Calculated properties

[MACE-MPA-0 (machine-learned potential)] monoclinic In3Se2 (space group C2/m): unit cell volume (10 atoms) = 280.6 Å³
[DFT (PBEsol)] trigonal Co5RuNi6Cu3 (space group P31m): cell volume (15 atoms) = 161.3 Å³
[r2SCAN meta-GGA] CrVN2 (space group P63/mmc): volume of the unit cell = 69.36 Å³, number of atoms in the cell = 8
[rigid-ion Morse (force field)] tetragonal ZrSn2GeO8 (space group I-4): conventional cell volume = 263.6 Å³, number of atoms in the cell = 24